1. 1T-tin(IV) selenide [P-3m1], atomically thin sheet, 3 layers: r2SCAN+D3(BJ) cleavage energy 0.30 J/m2
2. rhombohedral zinc dichloride [R-3m], atomically thin sheet, 2 layers: PET-OMat-S+D3(BJ) (machine-learned potential) cleavage energy 0.22 J/m2
3. rhombohedral CNH6F [R3m], atomically thin sheet, 2 layers: PBE+D3(BJ) cleavage energy 0.43 J/m2
4. monoclinic Hf2ZrS6 [C2/m], atomically thin sheet, 1 layer: PET-OMAD-S+D3(BJ) (machine-learned potential) cleavage energy 0.66 J/m2
5. monoclinic arsenic(III) oxide [P21/c], atomically thin sheet, 2 layers: PET-OMAD-S+D3(BJ) (machine-learned potential) (remark: doubtful) cleavage energy 0.47 J/m2
6. beta-GaSe [P63/mmc], sheet, 1 layer: PBE+D3(BJ) cleavage energy 0.30 J/m2
7. YScCl6 [R3], sheet, 2 layers: PBE+D3(BJ) cleavage energy 0.17 J/m2
8. BN [P-6m2], sheet, 2 layers: DFT (LDA) cleavage energy 0.16 J/m2
9. monoclinic Sn2S3Se [Cm], atomically thin sheet, 2 layers: r2SCAN+D3(BJ)-ATM cleavage energy 0.23 J/m2
10. monoclinic HfZr2TaS8 [P2], atomically thin sheet, 2 layers: PBE+D3(BJ) cleavage energy 0.47 J/m2
11. alpha-germanium monosulfide, atomically thin sheet, 2 layers: DFT (LDA) cleavage energy 0.59 J/m2
12. As2Se3 [C2/m], sheet, 3 layers: SevenNet-l3i5+D3(BJ) (machine-learned potential) cleavage energy 0.44 J/m2
13. trigonal silicon ditelluride [P-3m1], atomically thin sheet, 5 layers: PBE+D3(BJ) cleavage energy 0.46 J/m2
14. monoclinic In4TeSeS2 [Cm], atomically thin sheet, 2 layers: SevenNet-l3i5+D3(BJ) (machine-learned potential) cleavage energy 0.25 J/m2
15. monoclinic HfSSe [P2/m], atomically thin sheet, 2 layers: PBE+D3(BJ) cleavage energy 0.42 J/m2
16. monoclinic SnSSe [P21/m], atomically thin sheet, 2 layers: PET-MAD-S 1.6+D3(BJ) (machine-learned potential) cleavage energy 0.31 J/m2
17. monoclinic zinc tungstate [C2/c], atomically thin sheet, 3 layers: rVV10 cleavage energy 0.45 J/m2
18. rhombohedral B2CTe [R3m], atomically thin sheet, 1 layer: rVV10 cleavage energy 0.63 J/m2
19. monoclinic HfZrSe2Te2 [C2/m], atomically thin sheet, 1 layer: PBE+D3(BJ) cleavage energy 0.46 J/m2
20. 3R-molybdenum disulphide [R3m], atomically thin sheet, 1 layer: PBE+D3(BJ) cleavage energy 0.53 J/m2
21. SbAsP2 [P1], sheet, 1 layer: PBE+D3(BJ) cleavage energy 0.68 J/m2
22. trigonal WSSe [P-3m1], atomically thin sheet, 1 layer: PET-OMat-S+D3(BJ) (machine-learned potential) cleavage energy 0.55 J/m2
23. monoclinic TaMoAs2I2 [Cm], atomically thin sheet, 2 layers: PBE+D3(BJ) cleavage energy 0.93 J/m2
24. rhombohedral PbPTe3 [R-3], atomically thin sheet, 1 layer: rev-vdW-DF2 cleavage energy 0.25 J/m2
25. rhombohedral B4N3P [R-3m], atomically thin sheet, 1 layer: r2SCAN+D3(BJ) cleavage energy 0.29 J/m2
26. monoclinic In6Te2Se3S [Cm], atomically thin sheet, 2 layers: r2SCAN+D3(BJ) cleavage energy 0.22 J/m2
27. rhombohedral zirconium monochloride [R-3m], atomically thin sheet, 2 layers: PBE+D3(BJ) cleavage energy 0.33 J/m2
28. rhombohedral InSbTe3 [R3m], atomically thin sheet, 1 layer: PBE+D3(BJ) cleavage energy 0.46 J/m2
29. orthorhombic Zr3HfSe8 [Pmm2], atomically thin sheet, 2 layers: PET-OMat-S+D3(BJ) (machine-learned potential) cleavage energy 0.37 J/m2
30. orthorhombic WMoTe4 [Pmmn], atomically thin sheet, 1 layer: optB88-vdW cleavage energy 0.36 J/m2
31. rhombohedral TiSSe [R3m], atomically thin sheet, 1 layer: PBE+D3(BJ) cleavage energy 0.52 J/m2
32. PbSnO2 [P4mm], sheet, 3 layers: DFT (LDA) cleavage energy 0.70 J/m2